Computed values

formula & space group & method & remark & result \\
\hline
Bi2LaI4Br & P21/m & r2SCAN+rVV10 & - & net magnetic moment 0.00 μB per formula unit \\
Ga5CoHf & P4/mmm & r2SCAN & - & magnetic moment per formula unit 0.00 μB \\
K2TiO3 (potassium metatitanate) & Cmcm & PBE & - & net magnetic moment 0.00 μB per formula unit \\
V4ZrS8 & P63/mmc & r2SCAN & - & magnetic moment 0.00 μB/formula unit \\
In2ZnY3 & P4/mmm & PBEsol & - & net magnetic moment 0.00 μB per formula unit \\
BaPd2In2 & P21/m & r2SCAN+rVV10 & - & net moment per formula unit 0.00 μB \\
WLa2O6 & Pmn21 & HSE06 & - & net moment 0.00 μB/formula unit \\
rhombohedral BFO & R3c & vdW-DF-C09 & - & total spin moment per formula unit 0.00 μB \\
WNa3N3 & Cc & HSE06 & - & net moment per formula unit 0.00 μB \\
TlFeMoF6 & I-4m2 & r2SCAN+U & - & magnetic moment per formula unit 0.00 μB \\
Mn5O6(P2O7) & P-1 & r2SCAN & - & magnetic moment per formula unit 0.00 μB \\
Fe4MnTe4 & C2 & r2SCAN & - & magnetic moment 0.00 μB per formula unit \\
ScAlSeS2 & Cmc21 & HSE06 & - & net moment per formula unit 0.00 μB \\
Be2ZnMgS4 & I-4 & HSE06 & - & magnetic moment 0.00 μB per formula unit \\
AuNi4 & R-3m & PBEsol & another spin order may be lower & magnetic moment 2.37 μB/formula unit \\
Zn(N3)2 (zinc azide) & P21/c & HSE06+D3 & - & net moment 0.00 μB/formula unit \\